Calculated properties

crystal; symmetry; method; bulk modulus [GPa]
hexagonal Mo2VN3; P63/mmc, #194; r²SCAN; 323